formula; symmetry; theory; result
Ti2Co6C; Fm-3m; r2SCAN meta-GGA; states at the Fermi level 0.26 per eV per atom
RbZnBr₃; Cmc2₁; r2SCAN+rVV10; "electron mass (along a) 0.29 m_e; electron mass (along b) 0.37 m_e; electron mass (along c) 0.43 m_e"
Ta₆MnRu₅; Immm; r2SCAN meta-GGA; "states at Fermi level with spin-orbit coupling 0.66 per eV per atom; cohesive energy with spin-orbit coupling 6.90 eV/atom"
RbGaGeBr₆; P312; HSE06 hybrid DFT; calculated band gap 2.87 eV